Simulation summary

- MgTiNi2Sn2 in R3m: DFT (r2SCAN) cell volume V (hexagonal axes) 323.3 Å³, number of formula units Z 3
- BaCuB2O5 in C2, no. 5: PET-OMat-S (machine-learned potential) cell volume V 247.0 Å³, number of atoms in the cell 18